First-principles data

| Compound | Symmetry | Functional | Orientationally averaged clamped-ion permittivity | measured |
|---|---|---|---|---|
| tetragonal tungsten(VI) oxide | P4/ncc | r²SCAN | 5.89 | WO3 (P21/c): electronic permittivity = 5 (300 K) |